Calculated properties

DFT-r2SCAN gives CrCoF$_{6}$ (#148) a total spin moment of 1.00 μB/formula unit.
DFT-r2SCAN predicts that Y2Ni2Al (Immm) has a magnetic moment of 0.00 μB/formula unit.
DFT-r2SCAN gives HgAl4 (R-3m) a net moment per formula unit of 0.00 μB.
DFT-r2SCAN gives NbOF (#2) a total magnetic moment of 0.00 μB per formula unit.
r2SCAN+rVV10 predicts that ZnTiSb2O6 (R3) has a net magnetic moment of 0.00 μB per formula unit.
DFT-r2SCAN predicts that La2NbAg (P4/nmm) (remark: the magnetic order is undecided) has a magnetic moment of 1.33 μB/formula unit.
DFT-PBEsol gives Sn$_{3}$Ba (#194) a total spin moment of 0.00 μB/formula unit.
DFT-r2SCAN predicts that SnMnCa (#189) has a total magnetic moment of 0.00 μB/formula unit.
DFT-r2SCAN predicts that AlGaZnAs$_{2}$S (#156) has a magnetic moment of 0.00 μB per formula unit.
DFT-r2SCAN gives FeTi$_{2}$B$_{2}$ (#127) a magnetic moment per formula unit of 0.00 μB.
DFT-r2SCAN predicts that Ag$_{7}$NiOF (#164) has a total magnetic moment of 0.00 μB per formula unit.
rVV10 predicts that Ta$_{2}$NiF$_{12}$ (#2) has a net magnetic moment of 2.00 μB per formula unit.
DFT-r2SCAN predicts that MnMg$_{2}$N$_{2}$ (#12) has a net moment per formula unit of 0.00 μB.
DFT-r2SCAN predicts that Cs5SnP3 (C2/m) has a total magnetic moment per formula unit of 0.00 μB.
rev-vdW-DF2 predicts that PdK$_{2}$H$_{4}$ (#139) has a net magnetic moment of 0.00 μB per formula unit.
r2SCAN+U+rVV10 gives MnTlNa$_{2}$I$_{6}$ (#146) a net moment of 4.01 μB/formula unit.